Computed values

crystal, space group, case, functional, remark, result
CaCl2, Fm-3m, -, PBEsol, -, transverse speed of sound in a polycrystal 2.428 km/s; elastic Debye temperature 280.6 K
tetragonal CdNiOS, No. 129, -, PBEsol+DMFT, -, largest lasting moment of a d shell in the paramagnet 1.703 μB; largest instantaneous moment of a d shell 1.779 μB
wurtzite aluminium nitride, -, boron–calcium defect pair (B_Al–Ca_Al), PBE0, -, binding energy (positive if they attract) (B_Al(+1) + Ca_Al(0) → B_Al–Ca_Al(+1)) 0.84 eV; binding energy (positive if they attract) (B_Al(0) + Ca_Al(0) → B_Al–Ca_Al(0)) 0.91 eV; binding energy (positive if they attract) (B_Al(0) + Ca_Al(-1) → B_Al–Ca_Al(-1)) 0.38 eV
orthorhombic Mg₂MoN₄Sr, No. 31, at T = 300 K, r2SCAN, -, lattice thermal conductivity within one 100 nm grain (a) 5.7 W/(m K); lattice thermal conductivity within one 100 nm grain (b) 3.1 W/(m K); lattice thermal conductivity within one 100 nm grain (c) 4.5 W/(m K)
NbGaGe, Cmcm, -, r2SCAN, -, shear modulus 95.8 GPa; Young's modulus 236 GPa; Poisson ratio 0.23; density 8.00 g/cm³; hydrostatic bulk modulus 143 GPa; universal anisotropy index 0.33
Ta2SeS2, P21/m, -, r2SCAN, -, mean Bader charge (Ta) 1.55 e; mean Bader charge (Se) -1.03 e; mean Bader charge (S) -1.03 e
tetragonal Al₅GdLu₂O₁₂, No. 122, -, r2SCAN+rVV10, -, density 6.51 g/cm³; energy above competing phases 4 meV/atom; cohesive energy 6.92 eV/atom
monoclinic AlAs₂Ga₂N, No. 8, -, SOGGA11, -, density of states within about 0.4 eV of the Fermi level 0.057 states/eV per atom
rhombohedral Cr₂H₆In₃KO₁₄, No. 166, -, r2SCAN, -, "electrons per atom (filled shells, K 3p) 6.0; band centre from the valence band top (filled shells, K 3p) -10.58 eV; electrons per atom (filled shells, In 5s) 0.5; band centre from the valence band top (filled shells, In 5s) -5.27 eV; electrons per atom (filled shells, In 5p) 0.7; band centre from the valence band top (filled shells, In 5p) -3.51 eV"
cubic Ge₂MnO₆Re, No. 225, -, r2SCAN-L, doubtful, density of states within about 0.2 eV of the Fermi level 0.333 states/eV per atom; spin polarisation near the Fermi level -8.24 %; largest spin moment on one atom 2.716 μB
orthorhombic strontium niobium oxynitride, No. 46, electrons, r2SCAN + SOC, -, highest power factor over relaxation time (300 K) 7.2 ×10¹⁰ W/(m K² s); highest power factor over relaxation time (600 K) 26 ×10¹⁰ W/(m K² s); highest power factor over relaxation time (900 K) 49 ×10¹⁰ W/(m K² s)
monoclinic KO₈RbRe₂, No. 12, -, r2SCAN, -, quadrupole coupling size (K) 4.44 MHz; highest NQR line (K) 2.22 MHz; field gradient Vzz (Re) -5.60 ×10²¹ V/m²; field gradient's asymmetry (Re) 0.27; quadrupole coupling size (Re) 262 MHz; highest NQR line (Re) 77.6 MHz
orthorhombic B₇IrY₃, No. 63, -, r2SCAN, -, "electrons per atom (filled shells, Y 4d) 2.1; band centre from the Fermi level (filled shells, Y 4d) -3.46 eV; electrons per atom (filled shells, Ir 5d) 7.5; band centre from the Fermi level (filled shells, Ir 5d) -4.80 eV; electrons per atom (filled shells, B 2p) 2.4; band centre from the Fermi level (filled shells, B 2p) -4.56 eV"
trigonal Ge₉Pd₂₅(10-10) surface, No. 147, "outermost layer Pd, subsurface Pd and Pd₄Ge₃", r2SCAN, -, outer atoms move out from slab middle (Pd) -0.26 Å
hexagonal Ga₃Ir₂RuSc₃, No. 189, keeping the Sc₃RuCo₂Ga₃ lattice, PBEsol, -, mean distance to the nearest neighbour 2.594 Å; mean distance from the Ir site to its 9 nearest neighbours 2.660 Å
triclinic C₆H₁₂N₆O₁₀Zn, No. 2, -, r2SCAN+rVV10, -, elastic constant (C24) 1.2 GPa; elastic constant (C25) 1.5 GPa; elastic constant (C26) -0.8 GPa; elastic constant (C34) -4.7 GPa; elastic constant (C35) 22.8 GPa; elastic constant (C36) -12.4 GPa
tetragonal BiOSc₂(001) surface, No. 129, 8.3 Å slab, HSE06, -, work function 3.04 eV
tetragonal MoNb₆Ni, No. 139, -, r2SCAN, -, nearest neighbours (Nb–Mo) 2.76 Å; nearest neighbours (Nb–Ni) 2.76 Å; nearest neighbours (Nb–Nb) 2.82 Å
tetragonal AlAu₂Y₂, No. 127, -, r2SCAN, -, states at Fermi level with spin-orbit coupling 0.65 per eV per atom
hexagonal CdS(10-10) with a cubic AlAs(111)A overlayer, -, -, r2SCAN+rVV10, -, work of separation 1.24 J/m²; shortest distance across 2.24 Å; interface dipole -0.463 eV
rhombohedral CaN₂Ta, No. 166, -, r2SCAN, -, volume 12.0 Å³ per atom
Mg2MnSbO6, P1, at 300 K, r2SCAN+U, -, cubic forces at classical thermal displacements percent of harmonic 14; four phonon percent of heat carrying phonons scattering 4; tunnelling percent of conductivity 3
monoclinic HfMoNbO₈Ti, No. 3, -, r2SCAN, -, volume 12.9 Å³ per atom
stannite-type CuInS₄Zn₂, -, "zinc vacancy (V_Zn), at the defect's most favorable μ limit", r2SCAN with HSE06 band edges, further charges may be stable, formation energy with Fermi level at valence band top (charge -2) 3.07 eV
orthorhombic Cu₄LaY, No. 71, -, r2SCAN, -, field gradient Vzz (La) -2.04 ×10²¹ V/m²; field gradient's asymmetry (La) 0.05; quadrupole coupling size (La) 10.2 MHz; highest NQR line (La) 2.18 MHz; field gradient Vzz (Y) -1.17 ×10²¹ V/m²; field gradient's asymmetry (Y) 0.43
monoclinic Ga₂SeTe₂, No. 9, -, r2SCAN+rVV10, -, shear modulus 20 GPa; Young's modulus 49 GPa
C14 Laves phase Re₂Y, -, -, r2SCAN, -, states at the Fermi level per eV per atom of its element (Y 4d) 0.36; states at the Fermi level per eV per atom of its element (Re 5d) 0.76
thortveitite (scandium pyrosilicate), No. 12, "nitrogen-for-oxygen substitution (N_O), 4i position, fractional coordinates 0.39, 0, 0.72", HSE06, further charges may be stable, transition level above valence band (+3/+2) 1.20 eV; transition level below conduction band (+3/+2) 5.19 eV; transition level above valence band (+2/+1) 1.46 eV; transition level below conduction band (+2/+1) 4.93 eV; transition level above valence band (+1/0) 1.74 eV; transition level below conduction band (+1/0) 4.65 eV
monoclinic Pa₂Rb₂Se₆U, No. 12, -, r2SCAN+rVV10, -, net moment 0.55 μB per atom
trigonal Al₂GaP₃(10-10) surface, No. 157, 5.8 Å slab, HSE06, -, surface energy 0.88 J/m²
orthorhombic IrMgRh₂, No. 44, -, r2SCAN, -, states at Fermi level with spin-orbit coupling 0.58 per eV per atom; cohesive energy with spin-orbit coupling 4.92 eV/atom
orthorhombic DyGe₂Ni, No. 63, -, r2SCAN, -, mean interband ε2 from 800 to 2500 nm 27